Computed values

We ran r²SCAN on CuAgHgSiTe4 (I-4, #82) and found that its cell volume per atom is 30 A^3/atom.
When antisite Cs on the Na sublattice in double perovskite Cs2NaErCl6 (in the growth that favours it most) is calculated with r2SCAN+rVV10 with HSE06 band edges (remark: further charges may be stable), the midgap formation energy is 1.54 eV.